* AuSn4As3 [R3m]: r²SCAN+rVV10 ρ 6.16 g/cm3
* HfNbCS [No. 187]: r2SCAN cell volume per atom 14.2 A^3/atom
* wurtzite silicon carbide, +2.4% biaxial strain in the (11-20) plane, other dimensions held: GFN1-xTB (tight binding) energy difference ΔE with respect to the unstrained lattice 19.77 meV per atom, half-trace of the in-plane stress tensor (compression negative) 11.11 GPa
* Mg₂FeGa₃(101̄0) surface [No. 194], 4.5 Å film: PBEsol work function 3.87 eV